* Mn6Ir2N (I4/mmm): r2SCAN meta-GGA ρ_calc 10.47 g/cm^3, E_compound − E_competing phases 53 meV per atom, atomisation energy per atom 4.66 eV per atom, density of states at the Fermi energy 0.57 per eV per atom